Computed values

compound  symmetry  method  result
tetragonal LaFeCoC2  I-4m2  r2SCAN meta-GGA  colour CIELAB (L*) 78; colour CIELAB (a*) -1; colour CIELAB (b*) 5; colour CIELAB (C*) 5
rhombohedral Ag4CrSn3Te8  R-3m  r2SCAN meta-GGA  states at Fermi level 0.25 per eV per atom